Computed values

CsSeH (I4/m) by the RPA on formation and cohesion (on PBEsol's orbitals) → formation energy by the RPA -0.86 eV per atom, cohesive energy by the RPA 2.63 eV per atom; vs lab value: CsSeH (Pm-3m): formation enthalpy -36.7 kcal/mol, or -0.53 eV/atom (298 K)
tetragonal MgCo2B2 (I4/mmm) by the RPA on formation and cohesion (on PBEsol's orbitals) (remark: from ferromagnetic hcp Co) → formation energy by the RPA -0.24 eV per atom
trigonal NiPdTe2 (P-3m1) by the RPA on formation and cohesion (on PBEsol's orbitals) → formation energy by the RPA -0.27 eV per atom
rhombohedral YZrN2 (R-3m) by the RPA on formation and cohesion (on PBE's orbitals) → formation energy by the RPA -1.87 eV per atom, cohesive energy by the RPA 6.76 eV per atom
orthorhombic BaPd (Cmcm) by the RPA on formation and cohesion (on PBEsol's orbitals) → formation energy by the RPA -0.56 eV per atom, cohesive energy by the RPA 3.21 eV per atom
tetragonal LaRh2Si2 (I4/mmm) by the RPA on formation and cohesion (on PBEsol's orbitals) → formation energy by the RPA -1.05 eV per atom
cubic ScRh2Al (Fm-3m) by the RPA on formation and cohesion (on PBE's orbitals) → formation energy by the RPA -1.11 eV per atom, cohesive energy by the RPA 5.56 eV per atom
Ti4TcB2As (I4/mcm) by the RPA on formation and cohesion (on PBEsol's orbitals) (remark: from hcp Ti and grey As) → formation energy by the RPA -0.88 eV per atom
D022 TiAl3 (I4/mmm) by the RPA on formation and cohesion (on PBEsol's orbitals) (remark: from hcp Ti) → formation energy by the RPA -0.40 eV per atom; vs lab value: formation enthalpy -145.2 kJ/mol, or -0.37622 eV/atom (from fcc Al and alpha-Ti)
trigonal MgBe2P2 (P-3m1) by the RPA on formation and cohesion (on PBEsol's orbitals) → formation energy by the RPA -0.61 eV per atom, cohesive energy by the RPA 3.51 eV per atom
orthorhombic Pd3Sb (Cmcm) by the RPA on formation and cohesion (on PBEsol's orbitals) → formation energy by the RPA -0.45 eV per atom, cohesive energy by the RPA 3.78 eV per atom
CuS2 (Pa-3) by the RPA on formation and cohesion (on PBEsol's orbitals) → formation energy by the RPA -0.16 eV per atom, cohesive energy by the RPA 3.02 eV per atom
hexagonal KSnP (P63mc) by the RPA on formation and cohesion (on PBEsol's orbitals) (remark: from white Sn) → formation energy by the RPA -0.46 eV per atom
cubic MgIn3 (Pm-3m) by the RPA on formation and cohesion (on PBEsol's orbitals) (remark: from fcc In) → formation energy by the RPA -0.05 eV per atom
rock-salt TiN (Fm-3m) by the RPA on formation and cohesion (on PBEsol's orbitals) (remark: from hcp Ti) → formation energy by the RPA -1.73 eV per atom; vs lab value: formation enthalpy -80.5 kcal/mol (face-centred cubic)
trigonal YGaGe (P3m1) by the RPA on formation and cohesion (on PBEsol's orbitals) → formation energy by the RPA -0.71 eV per atom, cohesive energy by the RPA 4.16 eV per atom
rhombohedral Ba3Y4O9 (R32) by the RPA on formation and cohesion (on PBEsol's orbitals) → formation energy by the RPA -3.45 eV per atom, cohesive energy by the RPA 6.14 eV per atom
orthorhombic YTl (Cmcm) by the RPA on formation and cohesion (on PBEsol's orbitals) → formation energy by the RPA -0.44 eV per atom, cohesive energy by the RPA 3.52 eV per atom
hexagonal PtBe5 (P63mc) by the RPA on formation and cohesion (on PBEsol's orbitals) → formation energy by the RPA -0.47 eV per atom
NiTe (R-3m) by the RPA on formation and cohesion (on PBEsol's orbitals) → formation energy by the RPA -0.16 eV per atom; vs lab value: NiTe (NiAs type, P63/mmc): formation enthalpy -37.6 kJ/mol (298 K)
hexagonal NaBaSb (P-62m) by the RPA on formation and cohesion (on PBEsol's orbitals) → formation energy by the RPA -1.02 eV per atom, cohesive energy by the RPA 2.84 eV per atom
trigonal Sc2NH3 (P-3m1) by the RPA on formation and cohesion (on PBE's orbitals) → formation energy by the RPA -1.00 eV per atom, cohesive energy by the RPA 4.20 eV per atom
tetragonal Sc2ZnGa (P4/mmm) by the RPA on formation and cohesion (on PBEsol's orbitals) → formation energy by the RPA -0.51 eV per atom, cohesive energy by the RPA 3.26 eV per atom